At the r2SCAN meta-GGA level, ZrRh6Ge4 (P-6m2, No. 187) shows an average volume of zirconium atoms by Bader partitioning of 14.8 Å³, an average volume of rhodium atoms by Bader partitioning of 16.5 Å³ and an average volume of germanium atoms by Bader partitioning of 12.9 Å³.

According to r2SCAN meta-GGA, Sc3Mg6Ag (P2_1/m, No. 11) has an average volume of scandium atoms by Bader partitioning of 19.1 Å³, an average volume of magnesium atoms by Bader partitioning of 20.7 Å³ and an average volume of silver atoms by Bader partitioning of 39.5 Å³.

At the r²SCAN+rVV10 level, Gd6NiTe2 (P-62m, No. 189) shows an average volume of gadolinium atoms by Bader partitioning of 23.4 Å³, an average volume of nickel atoms by Bader partitioning of 27.6 Å³ and an average volume of tellurium atoms by Bader partitioning of 37.2 Å³.

At the r2SCAN meta-GGA level, YRh3Cu2 (P6/mmm) shows an average volume of yttrium atoms by Bader partitioning of 15.1 Å³, an average volume of rhodium atoms by Bader partitioning of 18.2 Å³ and an average volume of copper atoms by Bader partitioning of 12.6 Å³.

According to r²SCAN+rVV10, Rb2HgI2F2 (I4/mmm, No. 139) has an average volume of rubidium atoms by Bader partitioning of 25.6 Å³, an average volume of mercury atoms by Bader partitioning of 19.9 Å³, an average volume of iodine atoms by Bader partitioning of 49.8 Å³ and an average volume of fluorine atoms by Bader partitioning of 15.3 Å³.

At the r2SCAN meta-GGA level, FeRu3 (Pmm2, No. 25) shows an average volume of iron atoms by Bader partitioning of 10.2 Å³ and an average volume of ruthenium atoms by Bader partitioning of 14.1 Å³.

At the r2SCAN meta-GGA level, Sr4Ge5Si2 (P2/m) shows an average volume of strontium atoms by Bader partitioning of 20.0 Å³, an average volume of germanium atoms by Bader partitioning of 29.4 Å³ and an average volume of silicon atoms by Bader partitioning of 25.4 Å³.

According to r²SCAN+U, Ca2FeVO6 (P2_1/c, No. 14) has an average volume of calcium atoms by Bader partitioning of 11.1 Å³, an average volume of iron atoms by Bader partitioning of 7.3 Å³, an average volume of vanadium atoms by Bader partitioning of 6.1 Å³ and an average volume of oxygen atoms by Bader partitioning of 12.2 Å³.

At the r²SCAN+rVV10 level, W2MoSe6 (P3m1) shows an average volume of tungsten atoms by Bader partitioning of 14.2 Å³, an average volume of molybdenum atoms by Bader partitioning of 13.8 Å³ and an average volume of selenium atoms by Bader partitioning of 24.9 Å³.

According to r2SCAN meta-GGA, PdAsSe (P2_1/c, No. 14) has an average volume of palladium atoms by Bader partitioning of 17.4 Å³, an average volume of arsenic atoms by Bader partitioning of 19.5 Å³ and an average volume of selenium atoms by Bader partitioning of 23.0 Å³.

According to r²SCAN+U, RaMnF6 (R-3m, No. 166) has an average volume of radium atoms by Bader partitioning of 26.3 Å³, an average volume of manganese atoms by Bader partitioning of 6.2 Å³ and an average volume of fluorine atoms by Bader partitioning of 14.0 Å³.

At the r2SCAN meta-GGA level, Zn6GaAl12 (R-3, No. 148) shows an average volume of zinc atoms by Bader partitioning of 16.8 Å³, an average volume of gallium atoms by Bader partitioning of 19.8 Å³ and an average volume of aluminum atoms by Bader partitioning of 14.7 Å³.

At the r2SCAN meta-GGA level, Ta3WMn4 (Pmmm) shows an average volume of tantalum atoms by Bader partitioning of 14.2 Å³, an average volume of tungsten atoms by Bader partitioning of 16.4 Å³ and an average volume of manganese atoms by Bader partitioning of 13.0 Å³.

According to r2SCAN meta-GGA, YRh2Si4 (Pnma, No. 62) has an average volume of yttrium atoms by Bader partitioning of 13.8 Å³, an average volume of rhodium atoms by Bader partitioning of 19.1 Å³ and an average volume of silicon atoms by Bader partitioning of 14.1 Å³.

According to r2SCAN meta-GGA, Sc8Ni2Ru (C2/m, No. 12) has an average volume of scandium atoms by Bader partitioning of 13.7 Å³, an average volume of nickel atoms by Bader partitioning of 32.6 Å³ and an average volume of ruthenium atoms by Bader partitioning of 41.3 Å³.

At the r2SCAN meta-GGA level, Rh3ZnAl2 (P4/mmm) shows an average volume of rhodium atoms by Bader partitioning of 19.6 Å³, an average volume of zinc atoms by Bader partitioning of 10.6 Å³ and an average volume of aluminum atoms by Bader partitioning of 4.9 Å³.

At the r2SCAN meta-GGA level, LaMg2PtIn (I4mm, No. 107) shows an average volume of lanthanum atoms by Bader partitioning of 23.8 Å³, an average volume of magnesium atoms by Bader partitioning of 7.9 Å³, an average volume of platinum atoms by Bader partitioning of 39.2 Å³ and an average volume of indium atoms by Bader partitioning of 41.0 Å³.

At the r2SCAN meta-GGA level, Co2HfSi (Cmcm, No. 63) shows an average volume of cobalt atoms by Bader partitioning of 13.8 Å³, an average volume of hafnium atoms by Bader partitioning of 12.9 Å³ and an average volume of silicon atoms by Bader partitioning of 13.3 Å³.

At the r2SCAN meta-GGA level, ScHf2Rh (Immm, No. 71) shows an average volume of scandium atoms by Bader partitioning of 11.9 Å³, an average volume of hafnium atoms by Bader partitioning of 20.2 Å³ and an average volume of rhodium atoms by Bader partitioning of 27.3 Å³.

According to r2SCAN meta-GGA, Tl2HfW3O12 (R-3m, No. 166) has an average volume of thallium atoms by Bader partitioning of 33.8 Å³, an average volume of hafnium atoms by Bader partitioning of 9.9 Å³, an average volume of tungsten atoms by Bader partitioning of 8.5 Å³ and an average volume of oxygen atoms by Bader partitioning of 14.6 Å³.

According to r2SCAN meta-GGA, Y4ZrPd15 (P4/mmm) has an average volume of yttrium atoms by Bader partitioning of 13.2 Å³, an average volume of zirconium atoms by Bader partitioning of 12.6 Å³ and an average volume of palladium atoms by Bader partitioning of 18.2 Å³.

At the r2SCAN meta-GGA level, Pd2RhSb (P4/mmm) shows an average volume of palladium atoms by Bader partitioning of 15.4 Å³, an average volume of rhodium atoms by Bader partitioning of 15.8 Å³ and an average volume of antimony atoms by Bader partitioning of 16.5 Å³.

At the r2SCAN meta-GGA level, Mg4Pd2Au3 (C2/m, No. 12) shows an average volume of magnesium atoms by Bader partitioning of 5.7 Å³, an average volume of palladium atoms by Bader partitioning of 23.6 Å³ and an average volume of gold atoms by Bader partitioning of 26.7 Å³.

According to r2SCAN meta-GGA, Hf6RuSn2 (P-62m, No. 189) has an average volume of hafnium atoms by Bader partitioning of 17.8 Å³, an average volume of ruthenium atoms by Bader partitioning of 25.4 Å³ and an average volume of tin atoms by Bader partitioning of 28.6 Å³.